DFT results

Task: estimate the r²SCAN result for Na2Cu2ThS4 (C2/m).
Answer: E above hull 28 meV per atom, cohesive energy 4.41 eV per atom, crystal density 4.70 g/cm³ and ΔHf (incl. SOC) -1.330 eV per atom

Task: estimate the HSE06+D3(BJ) result for Hf2Sn3Te10 (P-3m1).
Answer: computed band gap 0.0 eV

Task: estimate the HSE result for Lu2Sc6CrN9 (R-3).
Answer: largest atom-resolved magnetic moment 2.60 Bohr magnetons and magnetization 0.00 T

Q: What does r2SCAN+rVV10 give for SrIn2P2 (P6_3/mmc)?
A: The electron effective mass m* is 0.12 mₑ.

Task: estimate the r²SCAN result for CrRe3N2 (P-6m2) (no spin).
Answer: V/N 11 Å^3/atom

Q: What does r²SCAN give for SrCo4Ge6 (I-42m)?
A: The imaginary part of the interband dielectric function at 3 eV is 19 and the imaginary part of the interband dielectric function at 5 eV is 11.

Q: What does HSE06+SOC give for free holes in cubic lanthanum gallate?
A: The Seebeck coefficient S at T = 900 K and doping concentration 1e+18 cm⁻³ is 936 μV K⁻¹, the Seebeck coefficient S at T = 900 K and doping concentration 1e+19 cm⁻³ is 738 μV K⁻¹, the Seebeck coefficient S at T = 900 K and doping concentration 1e+20 cm⁻³ is 540 μV K⁻¹ and the Seebeck coefficient S at T = 900 K and doping concentration 1e+21 cm⁻³ is 341 μV K⁻¹.

Q: What does r2SCAN+rVV10 with HSE06 band edges give for monoclinic NbAs2(001) on an orthorhombic K2S3(110) substrate (remark: this method failed a lab check: a barrier's change between two metals on one substrate)?
A: The Schottky barrier to the conduction band is 1.70 eV and the Schottky barrier to the valence band is 0.67 eV.